crystal; symmetry; system; theory; remark; result
trigonal PbRuTeO6; No. 149; +1% (0001) biaxial strain; SevenNet-0 (machine-learned potential); -; wavenumber of the lowest-lying optical phonon at the Brillouin zone centre (negative if imaginary) 67.39 cm-1
a-Y40O60; -; F_i defect, site average at EF = Ev, μ from the F2 molecule; HSE06; "this method failed its lab check; a learned potential made the glass; the carrier often lies away from the defect"; formation energy for q = 0 -2.05 eV
a-Nb28.57O71.43; -; Sb_Nb defect, mean of the individual site values; HSE06; "this method missed its lab check; a learned potential made the glass; only 3 of 6 sites gave a value"; "Et − EV, vertical transition +1 → 0 2.53 eV; EC − Et, vertical transition +1 → 0 1.83 eV"
tetragonal indium telluride In2Te3; No. 109; -; r2SCAN and r2SCAN+rVV10; -; highest polar longitudinal optical phonon frequency 209 cm-1